DFT results

When V16Ti7HfO56 in R-3 is calculated with r2SCAN meta-GGA, the unit cell volume (hexagonal axes, 240 atoms) is 3730 Å³.

We ran PET-MAD-S 1.6 (machine-learned potential) on SnGeTe2 in R3m and found that its unit cell volume (hexagonal axes) is 730.7 Å³, its number of formula units Z is 6 and its volume per atom is 30.45 Å³.

We ran MS-B86bl on calcium zirconium oxide in R3c and found that its unit cell volume (hexagonal axes, 30 atoms) is 408.5 Å³ and its volume per atom is 13.62 Å³.

When K3CeP2O8 in P2_1/m is calculated with r2SCAN+U, the unit cell volume (Z = 2) is 406.0 Å³.

We ran r2SCAN+rVV10 on Ni4LaSr in F-43m and found that its unit cell volume (Z = 4) is 385.7 Å³.

When calcium zinc oxysulfide in Pnma is calculated with r2SCAN meta-GGA, the unit cell volume (16 atoms) is 281.4 Å³.

We ran r2SCAN meta-GGA on NbAuIn2 in P4/mmm and found that its unit cell volume is 77.16 Å³ and its number of formula units Z is 1.

We ran r2SCAN meta-GGA on CaPd2H2 in Immm and found that its unit cell volume (Z = 2) is 126.9 Å³.